Computed values

r²SCAN predicts that Zr2CoCu (Fm-3m) has a plasma frequency of 4.24 eV, a root-mean-square Fermi velocity of 4.39 ×10⁵ m/s, a λ × ρ0 of 13.1 ×10⁻¹⁶ Ω m² and a charge-current spin polarization Pj of 29 %.
r²SCAN predicts that SrPt5P2 (Immm, No. 71) has a plasma frequency of 3.14 eV, a root-mean-square Fermi velocity of 3.36 ×10⁵ m/s, a λ × ρ0 of 19.5 ×10⁻¹⁶ Ω m², a minimum unscreened plasma frequency of 2.82 eV, a largest intraband plasma frequency of 3.41 eV and a resistivity–mean free path product along the best axis of 17.0 ×10⁻¹⁶ Ω m².
r²SCAN+rVV10 gives Ga2CrTe4 (P-3m1, No. 164) a plasma frequency of 2.06 eV, a root-mean-square Fermi velocity of 3.65 ×10⁵ m/s, a λ × ρ0 of 45.6 ×10⁻¹⁶ Ω m², a minimum unscreened plasma frequency of 1.86 eV, a largest intraband plasma frequency of 2.15 eV and a resistivity–mean free path product along the best axis of 41.5 ×10⁻¹⁶ Ω m².
r²SCAN predicts that NbVRh6 (P4/mmm, No. 123) has a plasma frequency of 5.47 eV, a root-mean-square Fermi velocity of 5.66 ×10⁵ m/s, a λ × ρ0 of 9.94 ×10⁻¹⁶ Ω m², a minimum unscreened plasma frequency of 5.27 eV, a largest intraband plasma frequency of 5.57 eV and a resistivity–mean free path product along the best axis of 9.45 ×10⁻¹⁶ Ω m².
r²SCAN predicts that CaNiAg (Imma) has a plasma frequency of 3.76 eV, a root-mean-square Fermi velocity of 4.83 ×10⁵ m/s, a λ × ρ0 of 17.7 ×10⁻¹⁶ Ω m², a minimum unscreened plasma frequency of 3.67 eV, a largest intraband plasma frequency of 3.82 eV and a resistivity–mean free path product along the best axis of 16.9 ×10⁻¹⁶ Ω m².
r²SCAN gives ScTaAl2 (P4/mmm, No. 123) a plasma frequency of 3.96 eV, a root-mean-square Fermi velocity of 5.31 ×10⁵ m/s, a λ × ρ0 of 17.8 ×10⁻¹⁶ Ω m², a minimum unscreened plasma frequency of 2.54 eV, a largest intraband plasma frequency of 4.51 eV and a resistivity–mean free path product along the best axis of 13.8 ×10⁻¹⁶ Ω m².
r²SCAN gives La4AgN (Pmmn) a plasma frequency of 2.39 eV, a root-mean-square Fermi velocity of 2.69 ×10⁵ m/s, a λ × ρ0 of 25.0 ×10⁻¹⁶ Ω m², a minimum unscreened plasma frequency of 2.16 eV, a largest intraband plasma frequency of 2.72 eV and a resistivity–mean free path product along the best axis of 20.0 ×10⁻¹⁶ Ω m².
r²SCAN predicts that V3Fe5B2 (P4/mbm, No. 127) has a plasma frequency of 2.72 eV, a root-mean-square Fermi velocity of 2.82 ×10⁵ m/s, a λ × ρ0 of 20.1 ×10⁻¹⁶ Ω m², a minimum unscreened plasma frequency of 1.25 eV, a largest intraband plasma frequency of 4.37 eV and a resistivity–mean free path product along the best axis of 8.31 ×10⁻¹⁶ Ω m².
r²SCAN predicts that Sc4Pd2InGa (R-3m, No. 166) has a plasma frequency of 4.72 eV, a root-mean-square Fermi velocity of 5.10 ×10⁵ m/s, a λ × ρ0 of 11.8 ×10⁻¹⁶ Ω m², a minimum unscreened plasma frequency of 4.67 eV, a largest intraband plasma frequency of 4.75 eV and a resistivity–mean free path product along the best axis of 11.7 ×10⁻¹⁶ Ω m².
r²SCAN gives Zr4GeC2Sb (P-6m2, No. 187) a plasma frequency of 4.53 eV, a root-mean-square Fermi velocity of 5.31 ×10⁵ m/s, a λ × ρ0 of 13.3 ×10⁻¹⁶ Ω m², a minimum unscreened plasma frequency of 2.95 eV, a largest intraband plasma frequency of 5.14 eV and a resistivity–mean free path product along the best axis of 10.5 ×10⁻¹⁶ Ω m².
r²SCAN predicts that Ni3RhGa4 (R3) has a plasma frequency of 4.05 eV, a root-mean-square Fermi velocity of 3.75 ×10⁵ m/s, a λ × ρ0 of 11.8 ×10⁻¹⁶ Ω m², a minimum unscreened plasma frequency of 3.91 eV, a largest intraband plasma frequency of 4.32 eV and a resistivity–mean free path product along the best axis of 10.7 ×10⁻¹⁶ Ω m².
r²SCAN predicts that FrIrO3 (P63/mmc, No. 194) has a plasma frequency of 2.62 eV, a root-mean-square Fermi velocity of 3.26 ×10⁵ m/s, a λ × ρ0 of 23.6 ×10⁻¹⁶ Ω m², a minimum unscreened plasma frequency of 0.41 eV, a largest intraband plasma frequency of 4.51 eV and a resistivity–mean free path product along the best axis of 8.03 ×10⁻¹⁶ Ω m².
r²SCAN gives Ni14PdCu (Amm2, No. 38) a plasma frequency of 5.63 eV, a root-mean-square Fermi velocity of 3.38 ×10⁵ m/s, a λ × ρ0 of 7.83 ×10⁻¹⁶ Ω m², a minimum unscreened plasma frequency of 5.30 eV, a largest intraband plasma frequency of 5.83 eV and a resistivity–mean free path product along the best axis of 7.36 ×10⁻¹⁶ Ω m².
r²SCAN predicts that AgIn5 (P4/mmm, No. 123) has a plasma frequency of 9.31 eV, a root-mean-square Fermi velocity of 13.6 ×10⁵ m/s, a λ × ρ0 of 8.09 ×10⁻¹⁶ Ω m², a minimum unscreened plasma frequency of 8.93 eV, a largest intraband plasma frequency of 9.49 eV and a resistivity–mean free path product along the best axis of 7.81 ×10⁻¹⁶ Ω m².
r²SCAN+U gives YCu3Rh4O12 (Im-3, No. 204) a plasma frequency of 1.49 eV, a root-mean-square Fermi velocity of 2.47 ×10⁵ m/s, a λ × ρ0 of 57.5 ×10⁻¹⁶ Ω m² and a charge-current spin polarization Pj of -100 %.
r²SCAN gives La2PdPt3Sb4 (P-4m2) a plasma frequency of 3.70 eV, a root-mean-square Fermi velocity of 6.51 ×10⁵ m/s, a λ × ρ0 of 24.8 ×10⁻¹⁶ Ω m², a minimum unscreened plasma frequency of 2.65 eV, a largest intraband plasma frequency of 4.12 eV and a resistivity–mean free path product along the best axis of 19.8 ×10⁻¹⁶ Ω m².
r²SCAN gives Nb3NiN (Cmcm) a plasma frequency of 3.41 eV, a root-mean-square Fermi velocity of 2.38 ×10⁵ m/s, a λ × ρ0 of 11.4 ×10⁻¹⁶ Ω m², a minimum unscreened plasma frequency of 2.89 eV, a largest intraband plasma frequency of 3.82 eV and a resistivity–mean free path product along the best axis of 8.91 ×10⁻¹⁶ Ω m².
r²SCAN gives ScRhSn2 (Cmcm) a plasma frequency of 3.59 eV, a root-mean-square Fermi velocity of 4.71 ×10⁵ m/s, a λ × ρ0 of 20.1 ×10⁻¹⁶ Ω m², a minimum unscreened plasma frequency of 3.15 eV, a largest intraband plasma frequency of 3.85 eV and a resistivity–mean free path product along the best axis of 18.6 ×10⁻¹⁶ Ω m².
r²SCAN gives Pd6PtAu (C2/m, No. 12) a plasma frequency of 4.72 eV, a root-mean-square Fermi velocity of 3.26 ×10⁵ m/s, a λ × ρ0 of 9.57 ×10⁻¹⁶ Ω m², a minimum unscreened plasma frequency of 4.59 eV, a largest intraband plasma frequency of 4.85 eV and a resistivity–mean free path product along the best axis of 9.20 ×10⁻¹⁶ Ω m².
r²SCAN gives Sr2Pt4ZnGe3 (P-4m2) a plasma frequency of 4.47 eV, a root-mean-square Fermi velocity of 5.38 ×10⁵ m/s, a λ × ρ0 of 14.0 ×10⁻¹⁶ Ω m², a minimum unscreened plasma frequency of 3.57 eV, a largest intraband plasma frequency of 4.85 eV and a resistivity–mean free path product along the best axis of 11.9 ×10⁻¹⁶ Ω m².
r²SCAN gives HfTiNi4Al2 (P-6m2, No. 187) a plasma frequency of 4.17 eV, a root-mean-square Fermi velocity of 3.70 ×10⁵ m/s, a λ × ρ0 of 11.1 ×10⁻¹⁶ Ω m², a minimum unscreened plasma frequency of 3.43 eV, a largest intraband plasma frequency of 4.49 eV and a resistivity–mean free path product along the best axis of 9.66 ×10⁻¹⁶ Ω m².
r²SCAN predicts that Ca2Cu15Ag2 (R-3m) has a plasma frequency of 5.58 eV, a root-mean-square Fermi velocity of 7.44 ×10⁵ m/s, a λ × ρ0 of 12.5 ×10⁻¹⁶ Ω m², a minimum unscreened plasma frequency of 5.18 eV, a largest intraband plasma frequency of 6.31 eV and a resistivity–mean free path product along the best axis of 10.4 ×10⁻¹⁶ Ω m².
r²SCAN predicts that Sc2Ru3Ir (P63/mmc, No. 194) has a plasma frequency of 3.86 eV, a root-mean-square Fermi velocity of 3.40 ×10⁵ m/s, a λ × ρ0 of 12.1 ×10⁻¹⁶ Ω m², a minimum unscreened plasma frequency of 3.52 eV, a largest intraband plasma frequency of 4.45 eV and a resistivity–mean free path product along the best axis of 8.21 ×10⁻¹⁶ Ω m².
r²SCAN gives NiP4 (P21/c, No. 14) a plasma frequency of 4.06 eV, a root-mean-square Fermi velocity of 4.55 ×10⁵ m/s, a λ × ρ0 of 14.5 ×10⁻¹⁶ Ω m², a minimum unscreened plasma frequency of 3.12 eV, a largest intraband plasma frequency of 4.66 eV and a resistivity–mean free path product along the best axis of 11.4 ×10⁻¹⁶ Ω m².
r²SCAN predicts that BaZnIn2Sn (I4mm) has a plasma frequency of 3.36 eV, a root-mean-square Fermi velocity of 7.54 ×10⁵ m/s, a λ × ρ0 of 34.8 ×10⁻¹⁶ Ω m², a minimum unscreened plasma frequency of 2.42 eV, a largest intraband plasma frequency of 3.74 eV and a resistivity–mean free path product along the best axis of 29.0 ×10⁻¹⁶ Ω m².
r²SCAN gives HfZr2TiN (P4/mmm, No. 123) a plasma frequency of 4.33 eV, a root-mean-square Fermi velocity of 3.49 ×10⁵ m/s, a λ × ρ0 of 9.88 ×10⁻¹⁶ Ω m², a minimum unscreened plasma frequency of 3.82 eV, a largest intraband plasma frequency of 4.57 eV and a resistivity–mean free path product along the best axis of 8.81 ×10⁻¹⁶ Ω m².
r²SCAN predicts that Ca3Au2Al7 (R-3m) has a plasma frequency of 4.66 eV, a root-mean-square Fermi velocity of 6.73 ×10⁵ m/s, a λ × ρ0 of 16.2 ×10⁻¹⁶ Ω m², a minimum unscreened plasma frequency of 3.27 eV, a largest intraband plasma frequency of 5.22 eV and a resistivity–mean free path product along the best axis of 13.1 ×10⁻¹⁶ Ω m².
r²SCAN predicts that La8Zn2Al (C2/m, No. 12) has a plasma frequency of 2.26 eV, a root-mean-square Fermi velocity of 2.57 ×10⁵ m/s, a λ × ρ0 of 26.9 ×10⁻¹⁶ Ω m², a minimum unscreened plasma frequency of 1.97 eV, a largest intraband plasma frequency of 2.49 eV and a resistivity–mean free path product along the best axis of 22.3 ×10⁻¹⁶ Ω m².
r²SCAN gives Y2Ta4Al3N3 (C2/c, No. 15) a plasma frequency of 2.46 eV, a root-mean-square Fermi velocity of 2.87 ×10⁵ m/s, a λ × ρ0 of 25.1 ×10⁻¹⁶ Ω m², a minimum unscreened plasma frequency of 2.28 eV, a largest intraband plasma frequency of 2.67 eV and a resistivity–mean free path product along the best axis of 22.0 ×10⁻¹⁶ Ω m².
r²SCAN predicts that Fe7Co (C2/m, No. 12) has a plasma frequency of 5.91 eV, a root-mean-square Fermi velocity of 4.85 ×10⁵ m/s, a λ × ρ0 of 9.33 ×10⁻¹⁶ Ω m², a minimum unscreened plasma frequency of 5.73 eV, a largest intraband plasma frequency of 6.11 eV and a resistivity–mean free path product along the best axis of 8.62 ×10⁻¹⁶ Ω m².
r²SCAN gives TiRh (Cmmm, No. 65) a plasma frequency of 4.79 eV, a root-mean-square Fermi velocity of 3.66 ×10⁵ m/s, a λ × ρ0 of 8.65 ×10⁻¹⁶ Ω m², a minimum unscreened plasma frequency of 4.53 eV, a largest intraband plasma frequency of 5.05 eV and a resistivity–mean free path product along the best axis of 7.75 ×10⁻¹⁶ Ω m².
r²SCAN+rVV10 gives Sr2YZrAs4 (P2/m, No. 10) a plasma frequency of 2.78 eV, a root-mean-square Fermi velocity of 4.71 ×10⁵ m/s, a λ × ρ0 of 31.9 ×10⁻¹⁶ Ω m², a minimum unscreened plasma frequency of 2.19 eV, a largest intraband plasma frequency of 3.06 eV and a resistivity–mean free path product along the best axis of 26.5 ×10⁻¹⁶ Ω m².